- hexagonal YB2 (10-11)/tetragonal AlInAs2 (112) [zincblende (110)] Schottky contact: r2SCAN+rVV10 with HSE06 band edges (remark: this method failed a lab check: a barrier's change between two metals on one substrate) electron barrier height 0.607 eV, hole barrier height 0.791 eV
- NdIrSi in P213, (110) surface, a half-occupied layer of Nd termination above NdIrSi: r2SCAN perpendicular relaxation of the outermost neodymium atoms away from the slab's central plane -0.38 Å
- Ba2Ge2Te5 in Pna21, missing barium atom (v(Ba)), site 4a at 0.18 0.06 0.48: r2SCAN+rVV10 with HSE06 band edges (remark: further charges may be stable) zero-phonon line for electron capture in charge state -1 0.72 eV, mean energy of the phonons coupled to electron capture by a center of charge -1 13 meV
- ZrFe5Si3 in P4/mmm: r2SCAN (remark: metallic, and in good metals electrons carry most of the heat) ratio of bulk to shear moduli (K/G) 2.09, v_l 6.50 km s⁻¹, v_t 3.51 km s⁻¹, mean acoustic wave velocity 3.92 km s⁻¹, Debye characteristic temperature 496 K, minimum lattice thermal conductivity 1.4 W/(m K)
- Na2PaSnTe4 in P2/m: r2SCAN+rVV10 shifted to the HSE06 gap n_∞ 3.16, high-frequency relative permittivity 10.0, 589 nm refractive index 2.90, Δn(λ → ∞) 1.145, birefringence value (Δn) at λ = 589 nm 1.049, E_onset (direct absorption, α = 1/μm) 1.17 eV
- Ta2Te3 in C2/m, at 600 K: r2SCAN+rVV10 median phonon group velocity (heat-carrying modes, κ_max direction) 1.7 km s⁻¹, median phonon lifetime (heat-carrying modes, κ_max direction) 9.7 ps
- ordered Sr0.5Ca0.5O in I41/amd, at 300 K: r2SCAN κ_lat 7.3 W/(m K), κ_lat without phonon-isotope scattering 7.3 W/(m K), lattice thermal conductivity of a polycrystal with 100 nm grains 3.9 W/(m K), lattice heat diffusivity 3.1 mm²/s, volumetric specific heat at constant volume 2.34 MJ/(m³ K), heat-capacity-weighted anharmonic linewidth (% of frequency) 3.2
- Lu2AuCu in Pmc21: HSEsol calculated energy gap 0.00 eV
- Sc3O3(PO4) in R3m: r2SCAN slope of E_g versus pressure 29.2 meV/GPa, calculated band gap volume deformation potential -3.53 eV, calculated volume deformation potential of the minimum direct band gap -4.08 eV, incompressibility K 121 GPa
- BaPuO3 in Pnma, (100) surface, 2 O termination above BaO, from the bulk band edges: HSE06 CBM depth below vacuum 2.56 eV
- ordered Ge0.3125Si0.6875 in Cm, arsenic-on-germanium substitution (As(Ge)), site 2a at 0.87 0 0.06: r2SCAN with HSE06 band edges (+1/0) level relative to the valence band maximum 1.02 eV, (+1/0) level's depth below the conduction band minimum 0.03 eV
- SnBi3 in Pmm2: r2SCAN+rVV10 average volume per atom 33.3 Å3/atom
- AlSi2 in I41/amd, (001) surface: r2SCAN vacuum work function 4.89 eV
- Li2WO4-IV: r2SCAN mean net atomic charge of Li from Bader analysis 0.91 e, mean net atomic charge of W from Bader analysis 3.10 e, mean net atomic charge of O from Bader analysis -1.23 e
- UAs in R-3m: PBEsol current-weighted carrier mean free path ℓ (300 K) 7.9 nm, spin polarisation of the current towards the majority spin -64 %
- junction between GaSb0.6875As0.3125 and Al0.3125Ga0.6875As0.4375Sb0.5625, strained to InP (001): HSE06+SOC electron barrier from GaSb0.6875As0.3125 into Al0.3125Ga0.6875As0.4375Sb0.5625 0.210 eV, hole barrier from GaSb0.6875As0.3125 into Al0.3125Ga0.6875As0.4375Sb0.5625 0.265 eV, calculated E_g(GaSb0.6875As0.3125) 0.652 eV, calculated E_g(Al0.3125Ga0.6875As0.4375Sb0.5625) 1.13 eV
- NbVCu2Ge4 in P4mm: r2SCAN electron occupation of the 4d subshell per niobium atom 4.5, occupied Nb 4d band centre relative to E_F -2.82 eV, electron occupation of the 3d subshell per vanadium atom 4.1, occupied V 3d band centre relative to E_F -1.93 eV, electron occupation of the 3d subshell per copper atom 9.7, occupied Cu 3d band centre relative to E_F -3.82 eV
- Sc2WN4 in Imma: r2SCAN calculated smallest valence-to-conduction band separation at the same k-point 1.75 eV
- LaYH2Cl4 in P-6m2: r2SCAN+rVV10 shifted to the HSE06 gap E_onset (direct absorption, α = 1/μm) 5.30 eV, calculated onset energy in excess of the band gap E_g 0.05 eV, E_onset (direct absorption, α = 10/μm) 5.67 eV, optical absorption coefficient for vertical transitions at a wavelength of 589 nm 0.00 per μm, ideal solar conversion efficiency of a 0.5 micron thick PV cell without phonon-assisted absorption 0.0 %
- 3R-MoSeS in R3m: r2SCAN+rVV10 sum of the 0 K compliance matrix elements S11 and S12 3.98 1/TPa, elastic compliance S13 at 0 K -1.24 1/TPa, elastic compliance S33 at 0 K 23.5 1/TPa
- BaYNO in P4/mmm: HSE06 calculated energy gap 0.92 eV
- monolayer GeSe on Ti2CCl2: r2SCAN+rVV10 with HSE06 band edges (remark: this method failed a lab check: a barrier's change between two contacts, against spectra) electron barrier height 1.38 eV, hole barrier height 0.493 eV
- Ba3Au2Al3 in Cmcm: r2SCAN (ρλ)_max (worst transport axis) 35.1 ×10⁻¹⁶ Ω m²
- EuIr4In2Ge4 in I-42m, at 300 K: r2SCAN a-axis κ_ph within one 100 nm crystallite 2.3 W/(m K), κ_L ∥ b (within one 100 nm grain) 2.3 W/(m K), lattice thermal conductivity κ_L of an individual 100 nm crystallite along the c axis 2.0 W/(m K)